Calculated properties

1. RhPd2Al3 in P4/mmm: r2SCAN meta-GGA (remark: metallic, and in good metals electrons carry most of the heat) bulk over shear modulus 2.48, longitudinal sound speed 5.98 km/s, transverse sound speed 3.06 km/s, mean sound speed 3.43 km/s, Debye temperature 425 K, minimum lattice thermal conductivity 1.2 W/(m K)
2. Lu2WO6 in P2/c, monoclinic: r2SCAN meta-GGA bulk over shear modulus 2.10, longitudinal sound speed 5.49 km/s, transverse sound speed 2.96 km/s, mean sound speed 3.30 km/s, Debye temperature 431 K, minimum lattice thermal conductivity 1.2 W/(m K)